DFT results

La₃TaO₇ (P1̄), neutral lanthanum vacancy, Wyckoff position 2i (0.25, 0.47, 0.39), La-rich limit by r2SCAN -> defect formation enthalpy ΔHf 11.3 eV
GdMn2Ge2 (I4/mmm) by r2SCAN -> color coordinate L* 73, CIELAB red-green coordinate a* -1, b* (CIELAB color) 1, chroma C* 1
La₃Rh₄Ga₂Si₂ (Immm) by r2SCAN -> EFG tensor eigenvalue Vzz for Ga 4.27 ×10²¹ V/m², (Vxx − Vyy)/Vzz at the Ga site 0.60, modulus of the gallium nuclear quadrupole coupling e²Qq/h 17.6 MHz, highest-frequency Ga NQR line 9.33 MHz, EFG tensor eigenvalue Vzz for Si -2.21 ×10²¹ V/m², (Vxx − Vyy)/Vzz at the Si site 0.16
AgCd2InS4 (Cm) by r2SCAN+rVV10 -> √⟨u²⟩ per Cartesian component for Ag at 298 K 0.214 Å, √⟨u²⟩ per Cartesian component for Cd at 298 K 0.155 Å, √⟨u²⟩ per Cartesian component for In at 298 K 0.135 Å, √⟨u²⟩ per Cartesian component for S at 298 K 0.144 Å
silver selenogallate (P4₂/m), with the lattice vectors of AgAlSe₂ by r2SCAN -> bulk modulus 11 GPa [measured: unstrained AgGaSe2 (chalcopyrite, I-42d): bulk modulus = 59.8 GPa]
In₀.₇₃₃La₀.₂₆₇Te (Fm3̄m), random mixed crystal by r2SCAN+rVV10 -> mean atomic volume 33 Å3/atom
silver bismuth ditelluride (R3̄m), mobile holes (h⁺) by HSE06+SOC -> maximum PF/τ at 300 K 51 ×10¹⁰ W/(m K² s), maximum PF/τ at 600 K 130 ×10¹⁰ W/(m K² s), maximum PF/τ at 900 K 190 ×10¹⁰ W/(m K² s)
monolayer TiS3 on Ti(10-10) by r2SCAN+rVV10 (remark: the sheet didn't stay whole) -> unrelaxed interfacial cleavage energy 8.521 J/m², interlayer distance 1.152 Å, contact work function 4.027 eV, vacuum level shift on adding the 2D layer 0.764 eV
AgAlSeS (Cc), free carriers (electrons) by HSE06+SOC -> thermoelectric power at 900 K and a carrier density of 1e+18 cm⁻³ -434 uV/K, thermoelectric power at 900 K and a carrier density of 1e+19 cm⁻³ -242 uV/K, thermoelectric power at 900 K and a carrier density of 1e+20 cm⁻³ -89 uV/K
In₂SnMoO₈ (Cmmm) by r2SCAN -> mean atomic volume 12 Å3/atom
Ba2HfTiRh2As4 (C222) by PBEsol -> near-Fermi-level density of states (DOS, window half-width ≈ 0.2 eV) 0.433 states/eV per atom, Voigt–Reuss–Hill shear modulus 28.97 GPa, Young's modulus (Voigt–Reuss–Hill average) 77.06 GPa, Hill-averaged Poisson ratio 0.330, speed of sound (longitudinal, polycrystalline) 3.879 km s⁻¹, transverse elastic wave velocity in the polycrystal 1.954 km s⁻¹
In2CrF4 (I4/mmm) by r2SCAN+U -> shortest Cr–F distance 1.95 Å, shortest In–F distance 2.91 Å
(112) gallium orthovanadate surface (I4̄), O termination above GaV, from the bulk band edges by r2SCAN -> CBM depth below vacuum 5.3 eV
TmAc2ScS6 (P21/c) by r2SCAN (remark: 4f levels left out) -> distance to the convex hull 0.0 meV/atom, density 5.75 g/cm3, formation energy per atom including spin-orbit coupling -2.453 eV/atom
Na₃Cd₂AsO₆ (C2/m), vanadium-for-cadmium substitution by r2SCAN with HSE06 band edges -> (3+/2+) defect level below the bottom of the conduction band 2.50 eV, (2+/+) defect level above the top of the valence band 1.32 eV, (2+/+) defect level below the bottom of the conduction band 1.64 eV, (+/0) defect level above the top of the valence band 2.50 eV, (+/0) defect level below the bottom of the conduction band 0.47 eV
BaLuIn₂ (P4/mmm) by PBEsol -> near-Fermi-level density of states (DOS, window half-width ≈ 0.2 eV) 0.703 states/eV per atom, average Fermi velocity 4.499 10⁵ m/s
Cs6AuI2Br3 (C2/m) by r2SCAN+rVV10 -> computed band gap 3.7 eV
YNi4Pt (Cmmm) by r2SCAN+SOC -> magnetic hardness parameter κ 3.49, theoretical limit of the magnetic energy product (BH)_max 12 kJ/m³, total spin magnetisation (μ₀M_spin) 0.25 T
Nb2WO8 (Cm) by r2SCAN -> minimum optical phonon frequency ω_min at the Γ point (imaginary modes negative) -156.7 cm-1, ⟨ε∞⟩ 5.041, directionally averaged long-wavelength refractive index 2.245
Sc₃AlN₂ (P6₃/mmc) by PBEsol -> net spin moment 0.0 μB/atom
glassy Sn–Ge–Se (15 at.% Sn, 21 at.% Ge and 64 at.% Se) by r2SCAN+rVV10 (remark: a learned potential made the glass) -> density 4.61 g/cm3
Cs₃InP₂ (Ibam) by r2SCAN+D4+SOC -> ΔHf -0.5 eV/atom
AlSnSbO6 (P-31c), N on O's site by HSE06 -> (0/-) defect level above the top of the valence band 2.90 eV, (0/-) defect level below the bottom of the conduction band 0.66 eV
K₂BaMo₂O₈ (R3̄m), under uniaxial strain of -1% in the [11̄00] direction by r2SCAN -> mean atomic volume 17 Å3/atom
Y₃Ge₄(001) on bcc W(110), coincidence cell 2 by r2SCAN+rVV10 -> W_sep 3.41 J/m², shortest nearest-neighbour distance across the interface 2.51 Å, CPD -0.598 eV
GaPSe₂S₂ (P1), T = 300 K by r2SCAN+rVV10 -> intragranular κ_lat along the a axis (grain size 100 nm) 2.9 W/(m K), lattice thermal conductivity κL of an individual 100 nm crystallite along the b axis 2.8 W/(m K), lattice thermal conductivity along the c axis within a single 100 nm grain 3.5 W/(m K)
BiAl₄Sn₃P₄S₂₀Br (P1) by HSE06 with spin-orbit coupling -> bandgap calculated using HSE06 with SOC 1.36 eV, VBM spin splitting (HSE06) 0.000 meV, linear spin-splitting coefficient at the valence band maximum (HSE06) 0.08 eV Å, Rashba-like share of the spin pattern at the top of the valence band (HSE06 hybrid functional) 95 %, single-axis spin fraction at the valence band edge in HSE06 62 %, overall single-axis fraction of the VBM spin texture (HSE06) 62 %
Pt₂ZrIn (Pmmn) by r2SCAN -> interband ε2 at 3 eV 14, interband ε2 at 5 eV 12
CaNiSi₂ (Cmmm) by HSE06 -> mean atomic volume 17 Å3/atom
Mn3FeCr8O16 (Cm) by r2SCAN+U -> conduction-band effective mass along b 1.1 m_0, me* along [101] 1.1 m_0, me* along [101̄] 1.2 m_0
CdGaSbTe (R3m) by r2SCAN -> max. principal κL (300 K, BTE, r2SCAN) 7.96 W/(m K)
BaYPdS₃ (Cmcm) by r2SCAN -> ħω_p 1.87 eV, vF,rms 2.35 ×10⁵ m/s, resistivity–mean free path product (ρλ) 34.6 ×10⁻¹⁶ Ω m², lowest plasma frequency ωp 1.14 eV, maximum plasma energy ħω_p 2.74 eV, resistivity × MFP along the best axis 17.2 ×10⁻¹⁶ Ω m²